With r2SCAN+U, we obtain for CoK2O2 (P21/c) a vibrational free energy (50 K) of 42 meV/atom, a vibrational free energy (100 K) of 39 meV/atom, a vibrational free energy (200 K) of 21 meV/atom, a vibrational free energy (298 K) of -6 meV/atom, a vibrational free energy (600 K) of -129 meV/atom and a vibrational free energy (1000 K) of -350 meV/atom.
Calculations on BaCa2V2O8 (R-3) with r²SCAN yield a vibrational free energy (50 K) of 67 meV/atom, a vibrational free energy (100 K) of 65 meV/atom, a vibrational free energy (200 K) of 55 meV/atom, a vibrational free energy (298 K) of 36 meV/atom, a vibrational free energy (600 K) of -55 meV/atom and a vibrational free energy (1000 K) of -232 meV/atom.
Calculations on Ti2FeNiSb2 (R3m) with r²SCAN yield a vibrational free energy (50 K) of 38 meV/atom, a vibrational free energy (100 K) of 36 meV/atom, a vibrational free energy (200 K) of 22 meV/atom, a vibrational free energy (298 K) of -1 meV/atom, a vibrational free energy (600 K) of -117 meV/atom and a vibrational free energy (1000 K) of -328 meV/atom.
With r2SCAN+rVV10, we obtain for CaSe3Sn (R-3) a vibrational free energy (50 K) of 25 meV/atom, a vibrational free energy (100 K) of 20 meV/atom, a vibrational free energy (200 K) of -4 meV/atom, a vibrational free energy (298 K) of -38 meV/atom, a vibrational free energy (600 K) of -188 meV/atom and a vibrational free energy (1000 K) of -447 meV/atom.
Calculations on α-zinc diphosphide with r²SCAN yield a vibrational free energy (50 K) of 49 meV/atom, a vibrational free energy (100 K) of 47 meV/atom, a vibrational free energy (200 K) of 35 meV/atom, a vibrational free energy (298 K) of 13 meV/atom, a vibrational free energy (600 K) of -91 meV/atom and a vibrational free energy (1000 K) of -287 meV/atom.
With r2SCAN+rVV10, we obtain for Mg2CdTeSe2 (Cmc21) a vibrational free energy (50 K) of 28 meV/atom, a vibrational free energy (100 K) of 23 meV/atom, a vibrational free energy (200 K) of 0.0 meV/atom, a vibrational free energy (298 K) of -34 meV/atom, a vibrational free energy (600 K) of -181 meV/atom and a vibrational free energy (1000 K) of -435 meV/atom.
With r²SCAN, we obtain for TlIO3 (thallium(I) iodate) (R3m) a vibrational free energy (50 K) of 47 meV/atom, a vibrational free energy (100 K) of 40 meV/atom, a vibrational free energy (200 K) of 16 meV/atom, a vibrational free energy (298 K) of -17 meV/atom, a vibrational free energy (600 K) of -156 meV/atom and a vibrational free energy (1000 K) of -398 meV/atom.
Calculations on AuGaSe2 (P42/m) with r2SCAN+rVV10 yield a vibrational free energy (50 K) of 24 meV/atom, a vibrational free energy (100 K) of 17 meV/atom, a vibrational free energy (200 K) of -11 meV/atom, a vibrational free energy (298 K) of -49 meV/atom, a vibrational free energy (600 K) of -210 meV/atom and a vibrational free energy (1000 K) of -483 meV/atom.
Calculations on Al10Ge2O19 (Cmc21) with r²SCAN yield a vibrational free energy (50 K) of 90 meV/atom, a vibrational free energy (100 K) of 89 meV/atom, a vibrational free energy (200 K) of 84 meV/atom, a vibrational free energy (298 K) of 74 meV/atom, a vibrational free energy (600 K) of 10 meV/atom and a vibrational free energy (1000 K) of -126 meV/atom.
With r²SCAN, we obtain for MnS5Zn4 (P3m1) a vibrational free energy (50 K) of 39 meV/atom, a vibrational free energy (100 K) of 35 meV/atom, a vibrational free energy (200 K) of 19 meV/atom, a vibrational free energy (600 K) of -129 meV/atom and a vibrational free energy (1000 K) of -349 meV/atom.
With r2SCAN+rVV10, we obtain for As2Au3K3 (R-3m) a vibrational free energy (50 K) of 18 meV/atom, a vibrational free energy (100 K) of 9 meV/atom, a vibrational free energy (200 K) of -22 meV/atom, a vibrational free energy (298 K) of -65 meV/atom, a vibrational free energy (600 K) of -240 meV/atom and a vibrational free energy (1000 K) of -533 meV/atom.
With r²SCAN, we obtain for yttrium gallium garnet (Y3Ga5O12) a vibrational free energy (50 K) of 68 meV/atom, a vibrational free energy (100 K) of 67 meV/atom, a vibrational free energy (200 K) of 59 meV/atom, a vibrational free energy (298 K) of 44 meV/atom, a vibrational free energy (600 K) of -38 meV/atom and a vibrational free energy (1000 K) of -202 meV/atom.
Calculations on TbCu3Fe4O12 (Im-3) with r2SCAN+U yield a vibrational free energy (50 K) of 67 meV/atom, a vibrational free energy (100 K) of 66 meV/atom, a vibrational free energy (200 K) of 58 meV/atom, a vibrational free energy (298 K) of 43 meV/atom, a vibrational free energy (600 K) of -39 meV/atom and a vibrational free energy (1000 K) of -203 meV/atom.
With r²SCAN, we obtain for ClO4PbRe (Pmn21) a vibrational free energy (50 K) of 58 meV/atom, a vibrational free energy (100 K) of 52 meV/atom, a vibrational free energy (200 K) of 33 meV/atom, a vibrational free energy (298 K) of 5 meV/atom, a vibrational free energy (600 K) of -119 meV/atom and a vibrational free energy (1000 K) of -337 meV/atom.
With r2SCAN+rVV10, we obtain for MnFeSe2 (P-4m2) a vibrational free energy (50 K) of 30 meV/atom, a vibrational free energy (100 K) of 25 meV/atom, a vibrational free energy (200 K) of 4 meV/atom, a vibrational free energy (298 K) of -27 meV/atom, a vibrational free energy (600 K) of -167 meV/atom and a vibrational free energy (1000 K) of -411 meV/atom.
Calculations on Ba2V2O7 (barium pyrovanadate) (P-1) with r²SCAN yield a vibrational free energy (50 K) of 65 meV/atom, a vibrational free energy (100 K) of 62 meV/atom, a vibrational free energy (200 K) of 49 meV/atom, a vibrational free energy (298 K) of 28 meV/atom, a vibrational free energy (600 K) of -72 meV/atom and a vibrational free energy (1000 K) of -259 meV/atom.
Calculations on GaF3 (gallium fluoride) (Cmcm) with r²SCAN yield a vibrational free energy (50 K) of 58 meV/atom, a vibrational free energy (100 K) of 56 meV/atom, a vibrational free energy (200 K) of 47 meV/atom, a vibrational free energy (298 K) of 28 meV/atom, a vibrational free energy (600 K) of -65 meV/atom and a vibrational free energy (1000 K) of -245 meV/atom.
Calculations on Cu2S3SeSnZn (P1) with r²SCAN yield a vibrational free energy (50 K) of 33 meV/atom, a vibrational free energy (100 K) of 29 meV/atom, a vibrational free energy (200 K) of 10 meV/atom, a vibrational free energy (298 K) of -20 meV/atom, a vibrational free energy (600 K) of -153 meV/atom and a vibrational free energy (1000 K) of -389 meV/atom.
Calculations on MnPS3 (manganese phosphorus trisulfide) (C2/m) with r2SCAN+rVV10 yield a vibrational free energy (50 K) of 48 meV/atom, a vibrational free energy (100 K) of 45 meV/atom, a vibrational free energy (200 K) of 31 meV/atom, a vibrational free energy (600 K) of -102 meV/atom and a vibrational free energy (1000 K) of -305 meV/atom.
Calculations on Rb2TiBr6 (rubidium hexabromotitanate(IV)) (Fm-3m) with r2SCAN+rVV10 yield a vibrational free energy (50 K) of 17 meV/atom, a vibrational free energy (100 K) of 8 meV/atom, a vibrational free energy (200 K) of -24 meV/atom, a vibrational free energy (298 K) of -68 meV/atom, a vibrational free energy (600 K) of -248 meV/atom and a vibrational free energy (1000 K) of -546 meV/atom.
With r²SCAN, we obtain for CuKS4Y2 (Cmcm) a vibrational free energy (50 K) of 34 meV/atom, a vibrational free energy (100 K) of 30 meV/atom, a vibrational free energy (200 K) of 13 meV/atom, a vibrational free energy (298 K) of -15 meV/atom, a vibrational free energy (600 K) of -143 meV/atom and a vibrational free energy (1000 K) of -372 meV/atom.
Calculations on Bi2O16Te2W3 (C2/c) with r²SCAN yield a vibrational free energy (50 K) of 66 meV/atom, a vibrational free energy (100 K) of 63 meV/atom, a vibrational free energy (200 K) of 51 meV/atom, a vibrational free energy (298 K) of 32 meV/atom, a vibrational free energy (600 K) of -63 meV/atom and a vibrational free energy (1000 K) of -245 meV/atom.
Calculations on FeOF (P42/m) with r2SCAN+U yield a vibrational free energy (50 K) of 62 meV/atom, a vibrational free energy (100 K) of 61 meV/atom, a vibrational free energy (200 K) of 53 meV/atom, a vibrational free energy (298 K) of 37 meV/atom, a vibrational free energy (600 K) of -49 meV/atom and a vibrational free energy (1000 K) of -219 meV/atom.
Calculations on cubic barium fluoride (Fm-3m) with r²SCAN yield a vibrational free energy (50 K) of 33 meV/atom, a vibrational free energy (100 K) of 30 meV/atom, a vibrational free energy (200 K) of 12 meV/atom, a vibrational free energy (298 K) of -16 meV/atom, a vibrational free energy (600 K) of -144 meV/atom and a vibrational free energy (1000 K) of -374 meV/atom.
With r2SCAN+U, we obtain for BiFe2O6Y (R3) a vibrational free energy (50 K) of 58 meV/atom, a vibrational free energy (100 K) of 56 meV/atom, a vibrational free energy (200 K) of 46 meV/atom, a vibrational free energy (298 K) of 27 meV/atom, a vibrational free energy (600 K) of -67 meV/atom and a vibrational free energy (1000 K) of -248 meV/atom.
Calculations on MgSr (Pm-3m) with r²SCAN yield a vibrational free energy (50 K) of 19 meV/atom, a vibrational free energy (100 K) of 12 meV/atom, a vibrational free energy (200 K) of -16 meV/atom, a vibrational free energy (298 K) of -55 meV/atom, a vibrational free energy (600 K) of -221 meV/atom and a vibrational free energy (1000 K) of -501 meV/atom.
Calculations on NaBaZrF7 (Pnma) with r²SCAN yield a vibrational free energy (50 K) of 46 meV/atom, a vibrational free energy (100 K) of 44 meV/atom, a vibrational free energy (200 K) of 30 meV/atom, a vibrational free energy (298 K) of 7 meV/atom, a vibrational free energy (600 K) of -103 meV/atom and a vibrational free energy (1000 K) of -307 meV/atom.
With r²SCAN, we obtain for antiperovskite Fe3NPt a vibrational free energy (50 K) of 45 meV/atom, a vibrational free energy (100 K) of 42 meV/atom, a vibrational free energy (200 K) of 25 meV/atom, a vibrational free energy (298 K) of -1 meV/atom, a vibrational free energy (600 K) of -120 meV/atom and a vibrational free energy (1000 K) of -336 meV/atom.
With r²SCAN, we obtain for MnAl2SeS3 (P1) a vibrational free energy (50 K) of 45 meV/atom, a vibrational free energy (100 K) of 43 meV/atom, a vibrational free energy (200 K) of 28 meV/atom, a vibrational free energy (298 K) of 5 meV/atom, a vibrational free energy (600 K) of -108 meV/atom and a vibrational free energy (1000 K) of -315 meV/atom.
Calculations on Cl8Hg2PdRb2 (C2/m) with r2SCAN+rVV10 yield a vibrational free energy (50 K) of 24 meV/atom, a vibrational free energy (100 K) of 16 meV/atom, a vibrational free energy (200 K) of -12 meV/atom, a vibrational free energy (298 K) of -51 meV/atom, a vibrational free energy (600 K) of -214 meV/atom and a vibrational free energy (1000 K) of -491 meV/atom.
With r²SCAN, we obtain for HfNO3Ta (P21) a vibrational free energy (50 K) of 73 meV/atom, a vibrational free energy (100 K) of 72 meV/atom, a vibrational free energy (200 K) of 64 meV/atom, a vibrational free energy (298 K) of 49 meV/atom, a vibrational free energy (600 K) of -31 meV/atom and a vibrational free energy (1000 K) of -191 meV/atom.
Calculations on CrNiO12V4 (P1) with r2SCAN+U yield a vibrational free energy (50 K) of 74 meV/atom, a vibrational free energy (100 K) of 72 meV/atom, a vibrational free energy (200 K) of 63 meV/atom, a vibrational free energy (298 K) of 46 meV/atom, a vibrational free energy (600 K) of -38 meV/atom and a vibrational free energy (1000 K) of -204 meV/atom.